{"formula": "trigonal Pu₂TaRh₉", "sg": "#164", "xc": "PBEsol+SOC", "remark": "doubtful: a missing or small moment may come from starting with too little spin, or none", "electronic DOS in a window of about ±0.4 eV centered on the Fermi energy [states/eV per atom]": 1.757, "E_mix (ref. PuRh₃ and TaRh₃, both Pm3̄m) [meV per atom]": 16.21}
{"formula": "monoclinic TaTe₂", "sg": "#12", "case": "La substituting for Ta (site 2 of 2), with 16.7% lanthanum", "xc": "r2SCAN+D3(BJ)", "electronic DOS in a window of about ±0.4 eV centered on the Fermi energy [states/eV per atom]": 0.538}